DFT results

PET-OMAD-S (machine-learned potential) gives Cu₂IrHg (P4/mmm, no. 123) an elastic constant C44 of 82.30 GPa, a Poisson's ratio νH in the Hill approximation of 0.350, a polycrystalline longitudinal sound velocity of 4.112 km/s, an isotropic aggregate VS of 1.973 km/s and a θD^el of 273.8 K.
SCAN+rVV10 gives a (112̄0) slab of La₃Bi₂S (P3̄m1, no. 164) (8.9 Å thick film) an electronic DOS in a window of about ±0.2 eV centered on the Fermi energy of 0.391 states/eV per atom.
EAM (force field) predicts that TiCuAl (Imma) has a modulus of rigidity (Hill average) of 29.94 GPa, an E_VRH of 80.96 GPa, a Poisson's ratio νH in the Hill approximation of 0.352, a polycrystalline longitudinal sound velocity of 5.098 km/s, an isotropic aggregate VS of 2.438 km/s and a θD^el of 329.5 K.
HSE06 gives NbCo₆Cu₅ (Cmmm, no. 65) (same cell size and shape as NbCo₆Al₅) a calculated VBM–CBM gap of 0.00 eV.